Computed values

According to r²SCAN, Mg₂PdGa₆ [C2/m] has a hull distance of 57 meV/atom, a cohesive energy of 2.94 eV per atom, a total DOS at the Fermi energy of 0.30 per eV per atom, a Sommerfeld constant without mass enhancement of 6.30 mJ/(mol K²) and a density ρ of 6.03 g/cm³.